Task: estimate the PBEsol result for Ga3PAs2 (Imm2).
Answer: unit cell volume 261.1 Å³ and number of formula units Z 2

Task: estimate the PET-OMat-S (machine-learned potential) result for Zr2PdSb3 (zirconium palladium antimonide) (No. 115).
Answer: unit cell volume (Z = 1) 136.0 Å³ and volume per atom 22.66 Å³

Q: What does HSE06 give for MgNiPdAl (I4/mmm)?
A: The volume of the conventional unit cell is 224.2 Å³, the number of formula units Z is 4 and the volume per atom is 14.02 Å³.

Task: estimate the PBEsol result for intermetallic ThCu2 (No. 191).
Answer: unit-cell volume (3 atoms) 55.75 Å³ and volume per atom 18.58 Å³

Q: What does vdW-DF2 give for La2RhZnC (lanthanum rhodium zinc carbide) (No. 123)?
A: The conventional cell volume is 120.3 Å³ and the number of formula units Z is 1.

Task: estimate the r²SCAN result for In3B2AsSb4 (No. 44).
Answer: volume of the unit cell (Z = 2) 529.4 Å³ and volume per atom 26.47 Å³

Task: estimate the PET-OMat-S (machine-learned potential) result for intermetallic CaScGa8 (No. 12).
Answer: unit cell volume 398.5 Å³ and number of atoms in the cell 20

Task: estimate the r²SCAN result for Hf5AlGe3 (hafnium aluminum germanide) (No. 193).
Answer: volume of the conventional unit cell (Z = 2) 330.5 Å³

Task: estimate the r²SCAN+rVV10 result for RbKHfTe3 (rubidium potassium hafnium telluride) (No. 11).
Answer: cell volume 427.0 Å³ and number of atoms in the cell 12

Q: What does r²SCAN give for Sc3Ni6Ge2 (scandium nickel germanide) (No. 229)?
A: The conventional cell volume (44 atoms) is 615.6 Å³.

Q: What does r²SCAN give for HfZr2Pd4As4 (Pm)?
A: The unit cell volume is 199.6 Å³, the number of atoms in the cell is 11 and the volume per atom is 18.15 Å³.

Task: estimate the PBE+D3(BJ) result for Zn2SbBr (No. 160).
Answer: unit cell volume (hexagonal axes) 343.7 Å³ and number of atoms in the cell 12

Q: What does r²SCAN give for intermetallic HgSnBi2 (No. 131)?
A: The unit cell volume (Z = 4) is 461.5 Å³ and the volume per atom is 28.84 Å³.

Q: What does MACE-MPA-0 (machine-learned potential) give for CrPd2Zn (Fmmm)?
A: The volume of the unit cell (16 atoms) is 238.2 Å³.

Task: estimate the MACE-MPA-0 (machine-learned potential) result for ZrCaAs2O8 (No. 12).
Answer: volume of the unit cell (Z = 2) 360.5 Å³ and volume per atom 15.02 Å³

Q: What does rSCAN give for intermetallic AgSnBi (No. 216)?
A: The volume of the unit cell is 330.6 Å³ and the number of atoms in the cell is 12.

Task: estimate the r²SCAN result for U2B2C (No. 166).
Answer: cell volume (hexagonal axes, Z = 3) 188.1 Å³

Task: estimate the r²SCAN+rVV10 result for OsSb2O7 (No. 2).
Answer: unit-cell volume 240.6 Å³, number of formula units Z 2 and volume per atom 12.03 Å³

Task: estimate the r²SCAN+rVV10 result for Mn2CrTi2N5 (manganese chromium titanium nitride) (No. 160).
Answer: cell volume (hexagonal axes, Z = 3) 306.9 Å³

Q: What does r²SCAN+D3(BJ) give for Hf2VC (hafnium vanadium carbide) (No. 194)?
A: The volume of the conventional unit cell (8 atoms) is 126.5 Å³.

Task: estimate the r²SCAN+rVV10 result for RbCdPuSe3 (rubidium cadmium plutonium selenide) (No. 63).
Answer: cell volume (24 atoms) 729.1 Å³

Q: What does EAM (force field) give for intermetallic FeCoCu (No. 156)?
A: The conventional cell volume (3 atoms) is 34.66 Å³.

Q: What does GFN1-xTB (tight binding) give for Bi7AsSe4 (P3m1) (remark: doubtful: it relaxed to a cell whose proportions differ from the given one's by over 8%)?
A: The unit cell volume is 327.6 Å³, the number of formula units Z is 1 and the volume per atom is 27.30 Å³.

Task: estimate the GFN1-xTB (tight binding) result for HfSi2N4 (Imma).
Answer: volume of the unit cell (Z = 4) 278.0 Å³